barium lanthanum telluride Ba2LaTe3 in C2/m, monoclinic by r2SCAN+rVV10 => E above hull 32 meV/atom, crystal binding energy relative to isolated atoms 4.69 eV atom⁻¹, density of states at the Fermi level 0.39 per eV per atom, band-structure Sommerfeld coefficient γ_band 5.58 mJ/(mol K²), mass density 5.61 g cm⁻³, ΔHf (incl. SOC) -1.985 eV atom⁻¹
intermetallic Ta6RhPt5 in Immm, orthorhombic by r2SCAN meta-GGA => E above hull 0.0 meV/atom, crystal binding energy relative to isolated atoms 7.47 eV atom⁻¹, density of states at the Fermi level 0.53 per eV per atom, band-structure Sommerfeld coefficient γ_band 14.9 mJ/(mol K²), mass density 18.69 g cm⁻³, ΔHf (incl. SOC) -0.672 eV atom⁻¹
Ni3Pt2Cu in C2/m by r2SCAN meta-GGA => E above hull 45 meV/atom, crystal binding energy relative to isolated atoms 4.95 eV atom⁻¹, density of states at the Fermi level 0.99 per eV per atom, band-structure Sommerfeld coefficient γ_band 14.04 mJ/(mol K²), mass density 13.97 g cm⁻³, ΔHf (incl. SOC) -0.072 eV atom⁻¹
lanthanum rhodium antimonide La3RhSb in Pnma, orthorhombic by r2SCAN+rVV10 => E above hull 0.0 meV/atom, crystal binding energy relative to isolated atoms 5.25 eV atom⁻¹, density of states at the Fermi level 0.81 per eV per atom, band-structure Sommerfeld coefficient γ_band 9.55 mJ/(mol K²), mass density 7.08 g cm⁻³, ΔHf (incl. SOC) -0.985 eV atom⁻¹
Pd5Cu4Ag in P4/mmm by r2SCAN meta-GGA => E above hull 7 meV/atom, crystal binding energy relative to isolated atoms 4.00 eV atom⁻¹, density of states at the Fermi level 0.54 per eV per atom, band-structure Sommerfeld coefficient γ_band 12.7 mJ/(mol K²), mass density 10.75 g cm⁻³
tin molybdenum selenide SnMo6Se8 in R-3, rhombohedral by r2SCAN meta-GGA => E above hull 28 meV/atom, crystal binding energy relative to isolated atoms 4.39 eV atom⁻¹, density of states at the Fermi level 0.45 per eV per atom, band-structure Sommerfeld coefficient γ_band 15.9 mJ/(mol K²), mass density 6.89 g cm⁻³, ΔHf (incl. SOC) -0.568 eV atom⁻¹
barium phosphide Ba5P2 in C2/c, monoclinic by r2SCAN+rVV10 => E above hull 35 meV/atom, crystal binding energy relative to isolated atoms 3.48 eV atom⁻¹, density of states at the Fermi level 0.52 per eV per atom, band-structure Sommerfeld coefficient γ_band 8.61 mJ/(mol K²), mass density 4.45 g cm⁻³
scandium ruthenium rhodium germanide Sc3RuRh2Ge3 in Amm2, orthorhombic by r2SCAN meta-GGA => E above hull 3 meV/atom, crystal binding energy relative to isolated atoms 5.53 eV atom⁻¹, density of states at the Fermi level 0.36 per eV per atom, band-structure Sommerfeld coefficient γ_band 7.74 mJ/(mol K²), mass density 7.45 g cm⁻³
Sc4RhAgGa2 in R-3m by r2SCAN meta-GGA => E above hull 39 meV/atom, crystal binding energy relative to isolated atoms 4.42 eV atom⁻¹, density of states at the Fermi level 0.55 per eV per atom, band-structure Sommerfeld coefficient γ_band 10.32 mJ/(mol K²), mass density 5.94 g cm⁻³
CuAsSe in Pnma, orthorhombic by r2SCAN meta-GGA => E above hull 0.0 meV/atom, crystal binding energy relative to isolated atoms 3.27 eV atom⁻¹, density of states at the Fermi level 0.09 per eV per atom, band-structure Sommerfeld coefficient γ_band 0.63 mJ/(mol K²), mass density 5.62 g cm⁻³ [measured: CuAsSe (Pbcn): density 5.5 g/cm³ (single crystal, measured density)]
intermetallic LaFeNi2 in R-3m, rhombohedral by r2SCAN meta-GGA => E above hull 35 meV/atom, crystal binding energy relative to isolated atoms 4.65 eV atom⁻¹, density of states at the Fermi level 0.70 per eV per atom, band-structure Sommerfeld coefficient γ_band 6.64 mJ/(mol K²), mass density 7.26 g cm⁻³
Pt2CuGe4 in R-3m by r2SCAN meta-GGA => E above hull 82 meV/atom, crystal binding energy relative to isolated atoms 4.61 eV atom⁻¹, density of states at the Fermi level 0.36 per eV per atom, band-structure Sommerfeld coefficient γ_band 5.95 mJ/(mol K²), mass density 10.25 g cm⁻³, ΔHf (incl. SOC) -0.201 eV atom⁻¹